Simulation summary

compound  symmetry  theory  result
zirconium trialuminide (ZrAl3)  Pmmn, no. 59  r2SCAN  states at the Fermi level per eV per atom of its element (Zr 4d) 0.70; states at the Fermi level per eV per atom of its element (Al 3p) 0.13
Pd2Cu3  C2/m, no. 12  r2SCAN  states at the Fermi level per eV per atom of its element (Pd 4d) 0.29; states at the Fermi level per eV per atom of its element (Cu 3d) 0.11
Ba2Mg5Sn3  Ibam, no. 72  r2SCAN  states at the Fermi level per eV per atom of its element (Ba 5d) 0.35; states at the Fermi level per eV per atom of its element (Sn 5s) 0.018; states at the Fermi level per eV per atom of its element (Sn 5p) 0.26
ScTa2Ru2  Cmcm  r2SCAN  states at the Fermi level per eV per atom of its element (Sc 3d) 0.23; states at the Fermi level per eV per atom of its element (Ta 5d) 0.39; states at the Fermi level per eV per atom of its element (Ru 4d) 0.20
TaPd6Ag  P4/mmm, no. 123  r2SCAN  states at the Fermi level per eV per atom of its element (Ta 5d) 0.56; states at the Fermi level per eV per atom of its element (Pd 4d) 0.52; states at the Fermi level per eV per atom of its element (Ag 4d) 0.14
Mg4Zn3  I4/mmm, no. 139  r2SCAN  states at the Fermi level per eV per atom of its element (Zn 3d) 0.005
Y3Ru2  I4/mmm  r2SCAN+rVV10  states at the Fermi level per eV per atom of its element (Y 4d) 0.38; states at the Fermi level per eV per atom of its element (Ru 4d) 0.29
NbTcSi  P-62m  r2SCAN  states at the Fermi level per eV per atom of its element (Nb 4d) 1.16; states at the Fermi level per eV per atom of its element (Tc 4d) 1.01; states at the Fermi level per eV per atom of its element (Si 3p) 0.083